Simulation summary

| compound | functional | interfacial energy σ [J/m^2] |
|---|---|---|
| ZrNi3 contact to F-terminated diamond(111) | r2SCAN | -3.41 |
| YIr2 contact to 6H-SiC(0001) | r2SCAN | 1.39 |